{"compound": "hexagonal ZnAgTi", "space_group": "No. 187", "system": "fixed HfAgZn cell", "method": "r²SCAN", "minimum optical phonon frequency ω_min at the Γ point (imaginary modes negative) [cm-1]": 66.01}
{"compound": "monoclinic Ga₄Au₂Sc₃", "space_group": "No. 12", "method": "r²SCAN", "average partial charge on scandium by Bader partitioning [e]": 1.57, "average partial charge on gold by Bader partitioning [e]": -1.56, "average partial charge on gallium by Bader partitioning [e]": -0.40}
{"compound": "monoclinic Bi₂IrMg₈", "space_group": "No. 12", "method": "r²SCAN", "⟨ε2^inter⟩ (800–2500 nm)": 32}
{"compound": "double perovskite barium indium tantalate", "method": "r²SCAN", "average Ba vibrational frequency ωav [cm-1]": 102, "average In vibrational frequency ωav [cm-1]": 188, "average Ta vibrational frequency ωav [cm-1]": 184, "average O vibrational frequency ωav [cm-1]": 386}
{"compound": "orthorhombic Ba₅Se₄S", "space_group": "No. 71", "system": "N_S, in the growth environment that most promotes this defect", "method": "r2SCAN+rVV10 with HSE06 band edges", "defect formation energy ΔHD,q (q = +3, EF = EV) [eV]": 0.12, "defect formation energy ΔHD,q (q = +2, EF = EV) [eV]": -0.16, "defect formation energy ΔHD,q (q = 0, EF = EV) [eV]": 1.59, "defect formation energy ΔHD,q (q = -1, EF = EV) [eV]": 3.35}
{"compound": "monoclinic Pd₂Ni₂TiZrHfAs₄", "space_group": "No. 6", "method": "r²SCAN", "EFG Vzz (Hf) [×10²¹ V/m²]": -4.74, "EFG asymmetry (Hf)": 0.12, "absolute value of eQV_zz/h at the hafnium nucleus [MHz]": 386, "Hf NQR frequency ν_NQR (highest line) [MHz]": 82.6, "EFG Vzz (Zr) [×10²¹ V/m²]": -4.88, "EFG asymmetry (Zr)": 0.84}
{"compound": "tetragonal Ni₂Co₂GeSi", "space_group": "No. 99", "method": "HISS", "remark": "doubtful", "atomic volume [Å3/atom]": 12.3}
{"compound": "orthorhombic lead monoxide (PbO)", "space_group": "No. 62", "lab value": "PbO (litharge, P4/nmm): refractive index 2.67 (average index); PbO (massicot, Pbcm): size of the birefringence 0.2", "method": "HSE", "electronic contribution to the dielectric constant": 6.28, "n": 2.51, "birefringence Δn": 0.206, "sub-bandgap reflectance": 0.185, "optical polarizability [Å³ per formula unit]": 5.72}
{"compound": "rhombohedral Mg₂GeBi", "space_group": "No. 160", "method": "r2SCAN+rVV10", "plasma frequency ωp [eV]": 4.45, "root-mean-square Fermi velocity [×10⁵ m/s]": 8.43, "ρ·λ [×10⁻¹⁶ Ω m²]": 21.4, "minimum plasma frequency [eV]": 4.04, "plasma frequency along the direction where it is highest [eV]": 4.64, "product of bulk resistivity and mean free path (ρ0λ) along the optimal axis [×10⁻¹⁶ Ω m²]": 20.2}
{"compound": "orthorhombic AlIn₂PdRh₂Zr₃", "space_group": "No. 38", "method": "r²SCAN", "real part of the relative permittivity at 633 nm": 4.9, "imaginary permittivity ε″ at 633 nm": 25}
{"compound": "monoclinic SnGeTe₂", "space_group": "No. 6", "method": "r2SCAN+rVV10", "atomic volume [Å3/atom]": 30.1}
{"compound": "trigonal AlCdNaCl₆", "space_group": "No. 149", "method": "r2SCAN+rVV10", "EFG Vzz (Al) [×10²¹ V/m²]": -0.04, "EFG asymmetry (Al)": 0.00, "absolute value of eQV_zz/h at the aluminum nucleus [MHz]": 0.143, "Al NQR frequency ν_NQR (highest line) [MHz]": 0.043, "EFG Vzz (Cl) [×10²¹ V/m²]": -10.4, "EFG asymmetry (Cl)": 0.77}